We ran r²SCAN on MgZnSi$_{2}$P$_{4}$ (I$\bar{4}$) and found that its longitudinal e$_{max}$ is 0.11 C/m2, its largest longitudinal piezoelectric charge coefficient is 1.0 pC/N, its highest shear-mode piezoelectric charge coefficient is 1.7 pC/N, its absolute value of the hydrostatic piezoelectric charge coefficient is 0.0 pC/N, its maximum longitudinal piezoelectric voltage coefficient is 10.0 mV m/N and its square of the maximum thickness-mode electromechanical coupling factor is 0.1 %.
When ordered InAs$_{0.5}$P$_{0.5}$ (P$\bar{4}$m2) is calculated with r2SCAN+rVV10 and r2SCAN, the longitudinal e$_{max}$ is 0.03 C/m2, the largest longitudinal piezoelectric charge coefficient is 0.3 pC/N, the highest shear-mode piezoelectric charge coefficient is 0.6 pC/N, the absolute value of the hydrostatic piezoelectric charge coefficient is 0.0 pC/N, the maximum longitudinal piezoelectric voltage coefficient is 2.8 mV m/N and the square of the maximum thickness-mode electromechanical coupling factor is 0.0 %.
We ran r²SCAN on La$_{11}$Y$_{5}$O$_{24}$ (C2) and found that its longitudinal e$_{max}$ is 0.10 C/m2, its largest longitudinal piezoelectric charge coefficient is 0.6 pC/N, its highest shear-mode piezoelectric charge coefficient is 1.2 pC/N, its absolute value of the hydrostatic piezoelectric charge coefficient is 0.6 pC/N, its maximum longitudinal piezoelectric voltage coefficient is 4.5 mV m/N and its square of the maximum thickness-mode electromechanical coupling factor is 0.0 %.
When InNb$_{3}$O$_{9}$ (P2$_{1}$) is calculated with r²SCAN, the longitudinal e$_{max}$ is 4.41 C/m2, the absolute value of the hydrostatic piezoelectric charge coefficient is 24.0 pC/N, the maximum longitudinal piezoelectric voltage coefficient is 67.6 mV m/N, the square of the maximum thickness-mode electromechanical coupling factor is 19.5 %, the largest thickness-shear coupling k² is 8.3 % and the largest thin-film piezoelectric coefficient e$_{31}$,f is 1.34 C/m2.
We ran r²SCAN on Ga$_{5}$P$_{3}$Se$_{2}$S (Pmm2) and found that its longitudinal e$_{max}$ is 0.23 C/m2, its largest longitudinal piezoelectric charge coefficient is 2.0 pC/N, its highest shear-mode piezoelectric charge coefficient is 4.9 pC/N, its absolute value of the hydrostatic piezoelectric charge coefficient is 1.0 pC/N, its maximum longitudinal piezoelectric voltage coefficient is 21.2 mV m/N and its square of the maximum thickness-mode electromechanical coupling factor is 0.4 %.
We ran r2SCAN+rVV10 and r2SCAN on MgHg$_{2}$Se$_{3}$ (Imm2) and found that its longitudinal e$_{max}$ is 0.38 C/m2, its largest longitudinal piezoelectric charge coefficient is 9.4 pC/N, its highest shear-mode piezoelectric charge coefficient is 17.2 pC/N, its absolute value of the hydrostatic piezoelectric charge coefficient is 0.1 pC/N, its maximum longitudinal piezoelectric voltage coefficient is 68.2 mV m/N and its square of the maximum thickness-mode electromechanical coupling factor is 1.3 %.
When ullmannite-type IrSbSe is calculated with r²SCAN, the longitudinal e$_{max}$ is 0.10 C/m2, the largest longitudinal piezoelectric charge coefficient is 0.7 pC/N, the highest shear-mode piezoelectric charge coefficient is 1.2 pC/N, the absolute value of the hydrostatic piezoelectric charge coefficient is 0.0 pC/N, the maximum longitudinal piezoelectric voltage coefficient is 3.7 mV m/N and the square of the maximum thickness-mode electromechanical coupling factor is 0.0 %.
We ran r2SCAN+rVV10 and PBEsol+U on Zn4MnTe5 (I-4) and found that its longitudinal e$_{max}$ is 0.05 C/m2, its largest longitudinal piezoelectric charge coefficient is 0.8 pC/N, its highest shear-mode piezoelectric charge coefficient is 1.4 pC/N, its absolute value of the hydrostatic piezoelectric charge coefficient is 0.0 pC/N, its maximum longitudinal piezoelectric voltage coefficient is 8.1 mV m/N and its square of the maximum thickness-mode electromechanical coupling factor is 0.0 %.